At the DFT-r2SCAN level, Zn8(NH2)8ClF7 (P1) shows a unit-cell volume of 420.4 Å³ and a number of formula units Z of 1.
At the r²SCAN+rVV10 level, Pd₂As (Cmc2₁) shows a cell volume of 368.9 Å³ and a number of formula units Z of 8.